First-principles data

PBEsol gives SrMnF6 (space group #166) a conventional cell volume (hexagonal axes, Z = 3) of 295.7 Å³.
r²SCAN gives B2 CoAl (space group Pm-3m) a conventional cell volume of 22.51 Å³ and a number of formula units Z of 1.
r²SCAN+rVV10 predicts that Cd2SbAt (space group #122) has a conventional cell volume of 613.0 Å³ and a number of formula units Z of 4.
PET-MAD-S 1.6+D3(BJ) (machine-learned potential) predicts that PbZrN2 (space group P3m1) has a conventional cell volume of 78.03 Å³ and a number of formula units Z of 1.
PBEsol predicts that AgCd (space group #221) has a conventional cell volume (2 atoms) of 36.16 Å³.
PBEsol predicts that TiW3Si2C6 (space group #156) has a conventional cell volume of 142.9 Å³ and a number of formula units Z of 1.
r²SCAN gives LiMg2Fe3Te6 (space group #162) a conventional cell volume (12 atoms) of 287.5 Å³ and a volume per atom of 23.96 Å³.
SevenNet-0 (machine-learned potential) predicts that RbGaCuN2 (space group #115) has a conventional cell volume of 86.34 Å³ and a number of formula units Z of 1.